{"compound": "In4Se3", "space_group": "Pnnm", "system": "at 300 K", "method": "r2SCAN+rVV10", "lattice thermal conductivity within one 100 nm grain (a) [W/(m K)]": 0.47, "lattice thermal conductivity within one 100 nm grain (b) [W/(m K)]": 0.44, "lattice thermal conductivity within one 100 nm grain (c) [W/(m K)]": 0.92}